Computed values

Within r2SCAN meta-GGA, LaOPRh (P4/nmm) is found to have a conventional cell volume (8 atoms) of 139.8 Å³ and a volume per atom of 17.47 Å³.
Mg3ZnTe4 (R-3m) was studied in r2SCAN meta-GGA, where its volume of the conventional unit cell (hexagonal axes) equals 615.9 Å³ and its number of formula units Z equals 3.
Pb2Hg6SeSTe6 (R3m) was studied in GGA-PBEsol, where its unit cell volume (hexagonal axes) equals 1605 Å³ and its number of formula units Z equals 3.
pyrochlore Y2Ge2O7 (Fd-3m) was studied in GGA-PBE, where its volume of the conventional unit cell (88 atoms) equals 1006 Å³ and its volume per atom equals 11.43 Å³.